First-principles data

Dy2S2ICl in Pmm2; r2SCAN+rVV10; nearest-neighbour bond length d(Dy–Cl) 2.66 Å; nearest-neighbour bond length d(Dy–S) 2.70 Å; nearest-neighbour bond length d(Dy–I) 3.02 Å
BaZnF4 in Cmc21, S on F's site, site 4a at 0 0.08 0.55, in the growth that favours it most; r2SCAN with HSE06 band edges (remark: further charges may be stable); ΔEf(q = 0) with the Fermi energy at the VBM 2.50 eV; ΔEf(q = -1) with the Fermi energy at the VBM 5.57 eV
AlAsInSb in No. 25, -2.4% biaxial strain parallel to (100); GW (G₀W₀@HSE06); calculated smallest direct gap 1.266 eV
MgCu2-type NdPt2(100)/tetragonal ZnGa2Se4(100) interface; r2SCAN+rVV10 (remark: this method failed a lab check: work of separation); ideal work of separation (W_sep) 2.16 J/m^2
orthorhombic bismuth manganite; r2SCAN+U; Mn-site μ_spin magnitude (incl. SOC) 3.40 μ_B
O8Pb2SiSn in No. 65; GW (G₀W₀@r2SCAN); calculated band gap 0.6 eV
BaTiP2 in Cmme; r2SCAN; formation energy from the elements -1.1 eV atom⁻¹
CoIn3Ti12 in No. 123; r2SCAN; Fermi-level density of states 0.74 per eV per atom
Fe2Ge3Sc3 in No. 63; r2SCAN; nearest-neighbour bond length d(Fe–Ge) 2.36 Å; nearest-neighbour bond length d(Sc–Ge) 2.77 Å
C10H14CuIS2 in No. 12, CB electrons; HSE06 + spin-orbit coupling; Seebeck coefficient α for a doping density of 1e+18/cm³ at 900 K -724 uV/K; Seebeck coefficient α for a doping density of 1e+19/cm³ at 900 K -525 uV/K; Seebeck coefficient α for a doping density of 1e+20/cm³ at 900 K -326 uV/K; Seebeck coefficient α for a doping density of 1e+21/cm³ at 900 K -121 uV/K
3R-Co7Gd2; r2SCAN; formation energy from the elements -0.1 eV atom⁻¹
N6NpTh3 in No. 148; r2SCAN; Vzz at the Th nucleus -34.5 ×10²¹ V/m²; electric field gradient asymmetry η at the thorium nucleus 0.13; modulus of the thorium nuclear quadrupole coupling e²Qq/h 2595 MHz; highest NQR transition frequency for Th 776 MHz
Zn3GaAl3 in P63/m; r2SCAN; modulus of the gallium nuclear quadrupole coupling e²Qq/h 1.01 MHz; highest NQR transition frequency for Ga 0.504 MHz; Vzz at the Al nucleus 0.48 ×10²¹ V/m²; electric field gradient asymmetry η at the aluminum nucleus 0.93; modulus of the aluminum nuclear quadrupole coupling e²Qq/h 1.70 MHz; highest NQR transition frequency for Al 0.455 MHz
RbReCl4 in Cmcm; r2SCAN+rVV10; number of 4p electrons per rubidium atom in filled states 6.0; barycentre of the filled part of the Rb 4p band referenced to the valence band edge Ev -9.65 eV; number of 5d electrons per rhenium atom in filled states 5.2; barycentre of the filled part of the Re 5d band referenced to the valence band edge Ev -3.32 eV; number of 3p electrons per chlorine atom in filled states 5.4; barycentre of the filled part of the Cl 3p band referenced to the valence band edge Ev -2.93 eV
AgMg6Ni2 in No. 71; r2SCAN; mean atomic volume 18 Å^3/atom
AgAlGeSe4 in I-4; r2SCAN+rVV10 and r2SCAN; C16 -0.2 GPa